Computed values

Ni7SbAs2 (I4/mmm); r2SCAN; magnitude of the As quadrupole coupling constant: 24.7 MHz; highest ν_NQR(As): 12.4 MHz